PET-OMat-S (machine-learned potential) predicts that tetragonal InAl2P2Bi (space group I-4m2, no. 119) has a unit cell volume (Z = 2) of 317.1 Å³ and a volume per atom of 26.42 Å³.
DFT (PBEsol) predicts that SrSnF4 (space group R-3m) has a cell volume V (hexagonal axes) of 289.2 Å³ and a number of atoms in the cell of 18.
DFT (r2SCAN) gives LiSrYMg3N4 (space group C2/m) a cell volume V of 527.2 Å³ and a number of atoms in the cell of 40.
DFT (r2SCAN) predicts that Pd2AgSn (space group Fm-3m) has a volume of the unit cell (Z = 4) of 267.4 Å³ and a volume per atom of 16.71 Å³.
DFT (PBEsol) predicts that tetragonal BaGaSiF (space group P4/nmm, no. 129) has a conventional cell volume (8 atoms) of 167.8 Å³ and a volume per atom of 20.97 Å³.
HSE06+D3 gives orthorhombic indium(III) telluride (In2Te3) (space group Cmc21, no. 36) a volume of the unit cell (Z = 4) of 683.1 Å³.
r2SCAN+rVV10 gives Rb3AuClF (space group P21/m) a volume of the conventional unit cell (12 atoms) of 386.9 Å³.
hybrid DFT (HSE06) predicts that GaAl2P3 (space group Cmc21) has a volume of the conventional unit cell of 491.8 Å³, a number of atoms in the cell of 24 and a volume per atom of 20.49 Å³.
DFT (PBEsol) gives cubic ordered Mg0.75Hg0.25S (space group P-43m, no. 215) a unit cell volume of 185.5 Å³ and a number of atoms in the cell of 8.
DFT (r2SCAN) gives rhombohedral Zr2Co3Sn2 (space group R3m, no. 160) a cell volume V (hexagonal axes, 21 atoms) of 355.1 Å³.
r2SCAN+rVV10 predicts that tetragonal Cs2SrCdI6 (space group I4/m, no. 87) has a volume of the unit cell (20 atoms) of 899.6 Å³.
Stillinger-Weber (force field) gives rhombohedral HgZn4S2Te3 (space group R3m, no. 160) a volume of the conventional unit cell (hexagonal axes) of 770.6 Å³, a number of formula units Z of 3 and a volume per atom of 25.69 Å³.
MS2 predicts that SrCaPCl (space group P3m1) has a cell volume V (Z = 1) of 124.7 Å³.
r2SCAN+rVV10 predicts that tetragonal Li4RhH5 (space group I4/m, no. 87) has a unit-cell volume (20 atoms) of 156.8 Å³.
MACE-MPA-0 (machine-learned potential) predicts that cubic ordered MgTe0.25Se0.75 (space group P-43m, no. 215) has a volume of the unit cell (8 atoms) of 229.8 Å³.
DFT (PBEsol) gives monoclinic Na3Nb2S11 (space group C2/c, no. 15) a cell volume V (Z = 8) of 3032 Å³.
SevenNet-l3i5 (machine-learned potential) predicts that K4Na2AsSb (space group P-6m2) has a unit cell volume of 287.1 Å³ and a number of atoms in the cell of 8.
MACE-MPA-0 (machine-learned potential) gives cubic Ca6HfS8 (space group Fm-3m, no. 225) a conventional cell volume (60 atoms) of 1467 Å³.
DFT (PBEsol) gives monoclinic K2HgCl4 (space group C2/m, no. 12) a unit-cell volume (14 atoms) of 399.0 Å³ and a volume per atom of 28.50 Å³.
DFT (r2SCAN) gives InPO4 (space group C2221) a unit cell volume (24 atoms) of 322.8 Å³ and a volume per atom of 13.45 Å³.
DFT (PBEsol) predicts that trigonal Al3PSb2 (space group P3m1, no. 156) has a unit cell volume (Z = 2) of 312.7 Å³.
MACE-MPA-0 (machine-learned potential) gives monoclinic NaAgI2O6 (space group Pc, no. 7) (remark: doubtful: it relaxed to a cell whose proportions differ from the given one's by over 8%) a volume of the conventional unit cell of 374.8 Å³, a number of formula units Z of 2 and a volume per atom of 18.74 Å³.
r2SCAN+U predicts that orthorhombic Ba24CoV7O40 (space group Imm2, no. 44) has a unit cell volume of 2526 Å³ and a number of formula units Z of 2.
DFT (r2SCAN) predicts that trigonal Ca3SeS2 (space group P-3m1, no. 164) has a unit cell volume of 144.5 Å³ and a number of formula units Z of 1.